Q: What does r²SCAN+rVV10 give for NOF in P212121?
A: The me* is 4.70 m₀.

Task: estimate the r²SCAN+rVV10 result for NaZnF3 in Pnma.
Answer: me* 0.50 m₀

Task: estimate the vdW-DF3-opt2 result for Ge2SnF8 in C2/m.
Answer: me* 1.25 m₀

Task: estimate the r²SCAN result for Ba3Nb6Si4O26 in #189.
Answer: me* 1.20 m₀